Crystal & Space group & Case & Method & Remark & E_vac − E_CBM [eV] \\
\hline
CaSeO₃ (001) & #14 & outermost layer O, subsurface Ca, from the bulk band edges & HSE06 hybrid DFT & - & 0.77 \\
ScSbSeTe₂ & - & 2D sheet & r²SCAN+rVV10 & - & 4.23 \\
VPO₄F (011) & #2 & outermost layer O, subsurface F and PO, from the bulk band edges & HSE06 hybrid DFT & - & 5.97 \\
hexagonal MnSrO₃ (101̄1) & #194 & outermost layer O (out of SrO₃), subsurface Sr, from the bulk band edges & r²SCAN+U & - & 3.07 \\
inverse spinel Ga₂NiO₄ (001) & #74 & outermost layer a half layer of Ga₂O₄, subsurface Ga, from the bulk band edges & HSE06 hybrid DFT & - & 5.94 \\
Bi3SbSe3 & P21/m & (001) surface, ending in BiSe2 over 2 Bi, from the bulk band edges & r²SCAN+rVV10 & - & 4.53 \\
IrSrBa₃O₆ (022̄1) & #167 & outermost layer O (out of BaSrO₂), subsurface Ba, Ir, Ba, O, O, BaSrO₂ and O, from the bulk band edges & HSE06 hybrid DFT & - & 1.62 \\
Li₂Rb₂GeO₄ (001) & #2 & outermost layer Rb, subsurface O, from the bulk band edges & HSE06 hybrid DFT & - & -0.84 \\
SnZrS₄ & - & 2D sheet & HSE12s & - & 6.19 \\
Bi₂OS₂ (010) & #36 & outermost layer S, subsurface Bi, from the bulk band edges & r2SCAN meta-GGA & - & 3.20 \\
Bi₂Sr₅Te₂S₆ (0001) & #164 & outermost layer Te, subsurface Bi, from the bulk band edges & HSE06 hybrid DFT & - & 3.97 \\
Y₅La₁₁O₂₄ (001) & #5 & outermost layer LaO₂, subsurface La₂O, from the bulk band edges & HSE06 hybrid DFT & - & 0.15 \\
Al₂SiTe (110) & #122 & 10.5 Å film & DFT (PBEsol) & - & 4.56 \\
SrAl2SiO3N2 & P212121 & (010) surface, ending in Sr over N (out of AlN), Al (out of AlN) and O, from the bulk band edges & r2SCAN meta-GGA & - & 1.55 \\
Rb2GeS3 & C2/m & (20-1) surface, ending in Rb over S, from the bulk band edges & r²SCAN+rVV10 & - & 2.04 \\
TmNiBi & F-43m & (111) surface, ending in Bi over Ni, from the bulk band edges & HSE06 hybrid DFT & 4f levels left out & 4.42 \\
ZrS₂ (100) & #11 & 14.4 Å film & optB88-vdW & - & 5.13 \\
KCaBr3 & Pnma & (010) surface, ending in Br over Ca, from the bulk band edges & HSE06 hybrid DFT & - & 1.47 \\
NbSrNO₂ (100) & #108 & 5.5 Å film & DFT (PBEsol) & - & 2.18 \\
SnP₄O₁₁ (110) & #64 & outermost layer O (out of PO₂), subsurface PO (out of PO₂) and PO₂, from the bulk band edges & r2SCAN meta-GGA & - & 2.92 \\
ZrSe₃ & - & 2D sheet, +1.2% biaxial strain in its plane & DFT-LDA & - & 5.23 \\
Ag₂CaBa₂S₄ (010) & #12 & 8.1 Å film & vdW-DF-C09 & - & 2.38 \\
MgCN2 & R-3m & (10-14) surface, ending in N over MgC, from the bulk band edges & HSE06 hybrid DFT & - & 1.71 \\
SnCu₂S₃ (010) & #44 & 11.4 Å film & HSE06 hybrid DFT & - & 4.54 \\